Computed values

CaMn2N3 [P2/c, No. 13] by r²SCAN -> volume of the unit cell (12 atoms) 146.5 Å³
Al2Au [I4/mcm] by EAM (force field) -> volume of the unit cell (Z = 4) 224.8 Å³
Sr4Ca2SnGeTe8 [C2/m] by PET-OMat-S (machine-learned potential) -> volume of the unit cell 1116 Å³, number of formula units Z 2
β-LiAl [Fd-3m] by r2SCAN+rVV10 -> volume of the unit cell 254.2 Å³, number of atoms in the cell 16
ZrHfCN [I-4m2, No. 119] by GGA-PBEsol -> volume of the unit cell 192.8 Å³, number of atoms in the cell 16
BaCu2O4 [P4/mnc, No. 128] by r2SCAN+U -> volume of the unit cell 220.5 Å³, number of formula units Z 2
CsSe3Cl [R3m, No. 160] by MACE-MPA-0 (machine-learned potential) (remark: doubtful: it relaxed to a cell whose proportions differ from the given one's by over 8%) -> volume of the unit cell (hexagonal axes) 672.8 Å³, number of atoms in the cell 15
Pt3S2Se4 [Cm, No. 8] by r2SCAN+D3(BJ) -> volume of the unit cell (18 atoms) 364.5 Å³
Hg5CdS3Se3 [P3m1, No. 156] by Stillinger-Weber (force field) -> volume of the unit cell 318.0 Å³, number of formula units Z 1
Mg4SnGe [P4/mmm, No. 123] by PET-OMAD-S (machine-learned potential) -> volume of the unit cell 140.8 Å³, number of formula units Z 1
TaAg [Cmmm, No. 65] by GGA-PBE -> volume of the unit cell (Z = 2) 71.41 Å³
CaPuO4 [C2/m, No. 12] by HSE -> volume of the unit cell 149.3 Å³, number of formula units Z 2
Al3InN2PAs [Cm] by r²SCAN -> volume of the unit cell (16 atoms) 266.0 Å³
Zn4C3 [R-3m, No. 166] by GGA-PBE -> volume of the unit cell (hexagonal axes, 21 atoms) 265.3 Å³
CdPbP2 [I-42d, No. 122] by GGA-PBEsol -> volume of the unit cell (16 atoms) 422.2 Å³, volume per atom 26.39 Å³
Hf5Nb3 [Pmmn, No. 59] by r²SCAN -> volume of the unit cell (16 atoms) 331.2 Å³, volume per atom 20.70 Å³
Li2H2OS [Pm, No. 6] by GGA-PBEsol -> volume of the unit cell 64.14 Å³, number of formula units Z 1
HfZr2SiO8 [Pm, No. 6] by vdW-DF2 -> volume of the unit cell 147.6 Å³, number of formula units Z 1
Ba6ZrO8 [Fm-3m] by r2SCAN+rVV10 -> volume of the unit cell (Z = 4) 1235 Å³
HfZrTi2O8 [P2, No. 3] by GGA-PBE -> volume of the unit cell (12 atoms) 156.2 Å³, volume per atom 13.01 Å³
InVO4 (indium vanadate) [I4_1/a, No. 88] by GGA-PBEsol -> volume of the unit cell 262.1 Å³, number of atoms in the cell 24, volume per atom 10.92 Å³
Mo3Be8Al [R3m, No. 160] by r²SCAN -> volume of the unit cell (hexagonal axes, Z = 3) 371.2 Å³, volume per atom 10.31 Å³
MoCr2Ga [P4_2/mmc, No. 131] by r²SCAN -> volume of the unit cell (8 atoms) 112.0 Å³
Np2Pd2In [P4/mbm, No. 127] by MS-B86bl (remark: not the ground state) -> volume of the unit cell 217.6 Å³, number of formula units Z 2